GaAl4BN6 (P3m1) by PBE → unit cell volume (Z = 1) 121.2 Å³